Calculated properties

Crystal, Space group, Theory, Result
PdRh2Se4, "C2/m, monoclinic", r2SCAN, E above hull 46 meV atom⁻¹; atomization energy per atom 4.02 eV atom⁻¹; electronic DOS g(EF) 0.52 per eV per atom; γ_band 8.54 mJ/(mol K²); calculated density 7.73 g cm⁻³
La2Ag3InAl4, "P-4m2, tetragonal", r2SCAN, E above hull 28 meV atom⁻¹; atomization energy per atom 3.75 eV atom⁻¹; electronic DOS g(EF) 0.38 per eV per atom; γ_band 9.1 mJ/(mol K²); calculated density 6.26 g cm⁻³
Rh2ZnCoBi8, "I4/mmm, tetragonal", PBEsol+DMFT, electronic specific heat coefficient 18.84 mJ/(mol K²)
TiSn3O8, "C222, orthorhombic", PBEsol, average linear CTE at 300 K 2.296 10⁻⁶/K; Grüneisen coefficient at a temperature of 300 K 0.474; isobaric heat capacity at 300 K 225.8 J/(mol K); entropy at 298.15 K 222.6 J/(mol K)
Fe2Rh3Al, Cmmm, r2SCAN, E above hull 19 meV atom⁻¹; atomization energy per atom 5.41 eV atom⁻¹; electronic DOS g(EF) 0.57 per eV per atom; γ_band 8.10 mJ/(mol K²); calculated density 9.29 g cm⁻³
Fe2Ni8Pd, C2/m, r2SCAN, E above hull 60 meV atom⁻¹; atomization energy per atom 4.65 eV atom⁻¹; electronic DOS g(EF) 0.83 per eV per atom; γ_band 21.6 mJ/(mol K²); calculated density 9.25 g cm⁻³
LiPd2, "R-3m, rhombohedral", "a learned potential, harmonic, on a structure that the potential relaxed and DFT didn't", edge ratio ν_high/ν_low of the lowest-lying vibrational band gap predicted by an ML potential (1 for a gapless spectrum) 1; ZPE (MLIP) 39.0 meV atom⁻¹; harmonic lattice entropy at 298 K from ML force field phonons 89.7 J/(mol K)
"Ni2In:Pt,Sn (3 Pt_Ni per 16 Ni sites, 1 Sn_In per 8 In sites)", -, r2SCAN, excess volume relative to the pure elements -14.47 %; formation enthalpy -0.1612 eV/atom; signed distance to the convex hull of competing phases (negative if stable) 0.1131 eV/atom
NiPtSi2, "P4mm, tetragonal", r2SCAN, E above hull 127 meV atom⁻¹; atomization energy per atom 5.38 eV atom⁻¹; electronic DOS g(EF) 0.24 per eV per atom; γ_band 2.24 mJ/(mol K²); calculated density 9.86 g cm⁻³; ΔHf (incl. SOC) -0.452 eV atom⁻¹
Mg6YSc3Co4, Cm, PBEsol+DMFT, electronic specific heat coefficient 30.80 mJ/(mol K²)
Mn2B2Si, "Cmmm, orthorhombic", PBEsol+DMFT, electronic specific heat coefficient 8.615 mJ/(mol K²)
Hf2Ni2Rh4C, "I4/mmm, tetragonal", r2SCAN, E above hull 0.0 meV atom⁻¹; atomization energy per atom 6.38 eV atom⁻¹; electronic DOS g(EF) 0.02 per eV per atom; γ_band 0.54 mJ/(mol K²); calculated density 12.39 g cm⁻³; ΔHf (incl. SOC) -0.668 eV atom⁻¹
Ca3Rh, "P6_3/m, hexagonal", r2SCAN, E above hull 26 meV atom⁻¹; atomization energy per atom 3.20 eV atom⁻¹; electronic DOS g(EF) 0.41 per eV per atom; γ_band 3.84 mJ/(mol K²); calculated density 3.08 g cm⁻³
La2FeS4, I-4m2, "PET-OMat, harmonic, at constant volume, on a structure that the potential relaxed and DFT didn't", harmonic heat capacity at 298 K by a learned potential 163.1 J/(mol K)
PtAl2, -, r2SCAN, excess volume relative to the pure elements 9.19 %; formation enthalpy -279.6 kJ/mol; signed distance to the convex hull of competing phases (negative if stable) -8.7 kJ/mol; Young's modulus 120 GPa; bulk modulus 142 GPa; modulus of rigidity (G) 44 GPa
V2Ni3Pd, "Pmm2, orthorhombic", PBEsol+DMFT, electronic specific heat coefficient 18.522 mJ/(mol K²)
Ba3Bi2MgO9, "P-3m1, trigonal", r2SCAN, E above hull 0.0 meV atom⁻¹; atomization energy per atom 4.71 eV atom⁻¹; electronic DOS g(EF) 0.019 per eV per atom; γ_band 0.6 mJ/(mol K²); calculated density 7.47 g cm⁻³; ΔHf (incl. SOC) -2.120 eV atom⁻¹
HfTaMo6, Amm2, r2SCAN, E above hull 63 meV atom⁻¹; atomization energy per atom 6.08 eV atom⁻¹; electronic DOS g(EF) 0.53 per eV per atom; γ_band 9.92 mJ/(mol K²); calculated density 11.84 g cm⁻³; ΔHf (incl. SOC) -0.076 eV atom⁻¹
Mo3Zn3C, Fd-3m, r2SCAN, E above hull 0.0 meV atom⁻¹; atomization energy per atom 4.25 eV atom⁻¹; electronic DOS g(EF) 0.12 per eV per atom; γ_band 1.96 mJ/(mol K²); calculated density 9.10 g cm⁻³
Y2PtSn, "P2_1/m, monoclinic", r2SCAN, E above hull 0.0 meV atom⁻¹; atomization energy per atom 5.42 eV atom⁻¹; electronic DOS g(EF) 0.25 per eV per atom; γ_band 2.36 mJ/(mol K²); calculated density 8.13 g cm⁻³; ΔHf (incl. SOC) -1.108 eV atom⁻¹
La6CuAg5, "Cmmm, orthorhombic", r2SCAN, E above hull 21 meV atom⁻¹; atomization energy per atom 3.72 eV atom⁻¹; electronic DOS g(EF) 0.79 per eV per atom; γ_band 22.3 mJ/(mol K²); calculated density 7.31 g cm⁻³
Zr3CuC, Cmcm, r2SCAN, E above hull 0.0 meV atom⁻¹; atomization energy per atom 6.24 eV atom⁻¹; electronic DOS g(EF) 0.49 per eV per atom; γ_band 5.80 mJ/(mol K²); calculated density 6.75 g cm⁻³
WRh5Ga4, P4/mmm, r2SCAN, E above hull 29 meV atom⁻¹; atomization energy per atom 5.25 eV atom⁻¹; electronic DOS g(EF) 0.38 per eV per atom; γ_band 8.9 mJ/(mol K²); calculated density 11.82 g cm⁻³; ΔHf (incl. SOC) -0.588 eV atom⁻¹
NbPtSi, P63mc, PBEsol+DMFT, electronic specific heat coefficient 6.468 mJ/(mol K²)